## Cs2ErInBr6 [P21/c]
the free ion's multiplets results
effective magnetic moment of the free f ion at 300 K: 9.6 μB